{"compound": "CaSr₄Te₅", "space_group": "R-3m", "method": "SevenNet-l3i5 (machine-learned potential)", "volume of the conventional unit cell (hexagonal axes) [Å³]": 1106, "number of atoms in the cell": 30, "volume per atom [Å³]": 36.85}
{"compound": "MoRu₄Nb", "space_group": "C2/m", "method": "DFT-PBEsol", "volume of the conventional unit cell (12 atoms) [Å³]": 174.8, "volume per atom [Å³]": 14.57}
{"compound": "Au₂Ba₃P₄", "space_group": "C2/m", "method": "r2SCAN+rVV10", "volume of the conventional unit cell [Å³]": 443.9, "number of atoms in the cell": 18}
{"compound": "Ir₆RuMnNb₄", "space_group": "C2/m", "method": "DFT-PBEsol", "remark": "doubtful: it relaxed to a cell whose proportions differ from the given one's by over 8%", "volume of the conventional unit cell [Å³]": 353.6, "number of atoms in the cell": 24}
{"compound": "cubic perovskite barium titanate", "method": "DFT-PBE", "volume of the conventional unit cell (Z = 1) [Å³]": 65.60}
{"compound": "MgSrO₂", "space_group": "Pnma", "method": "DFT-PBE", "volume of the conventional unit cell [Å³]": 226.8, "number of formula units Z": 4}
{"compound": "FeMgGe", "space_group": "P4/nmm", "method": "r2SCAN+rVV10", "volume of the conventional unit cell (6 atoms) [Å³]": 95.16}
{"compound": "TaO2Cl", "space_group": "P21/c", "method": "DFT (r2SCAN)", "volume of the conventional unit cell [Å³]": 275.7, "number of atoms in the cell": 16}
{"compound": "rhombohedral lanthanum aluminate", "method": "DFT-PBEsol", "volume of the conventional unit cell (hexagonal axes, Z = 6) [Å³]": 323.7}
{"compound": "AlPtCaSr", "space_group": "R3m", "method": "DFT-PBEsol", "volume of the conventional unit cell (hexagonal axes) [Å³]": 366.8, "number of atoms in the cell": 12, "volume per atom [Å³]": 30.57}
{"compound": "Ba₄PoTe₃", "space_group": "Pm-3m", "method": "hybrid DFT (HSE06)", "volume of the conventional unit cell (Z = 1) [Å³]": 354.9}
{"compound": "CoHg₂F₆", "space_group": "Pnnm", "method": "PBE+U", "volume of the conventional unit cell (Z = 2) [Å³]": 281.0}
{"compound": "Pd₃Ge", "space_group": "Pnma", "method": "DFT (r2SCAN)", "volume of the conventional unit cell [Å³]": 242.4, "number of formula units Z": 4, "volume per atom [Å³]": 15.15}
{"compound": "CoGeTe", "space_group": "Pbca", "method": "DFT (r2SCAN)", "volume of the conventional unit cell [Å³]": 426.0, "number of formula units Z": 8}
{"compound": "MnHg₂F₆", "space_group": "P-1", "method": "r2SCAN+U+rVV10", "volume of the conventional unit cell [Å³]": 133.7, "number of atoms in the cell": 9}
{"compound": "FeLaSi", "space_group": "I4₁md", "method": "SevenNet-0 (machine-learned potential)", "remark": "doubtful: it relaxed to a cell whose proportions differ from the given one's by over 8%", "volume of the conventional unit cell (Z = 4) [Å³]": 243.1, "volume per atom [Å³]": 20.25}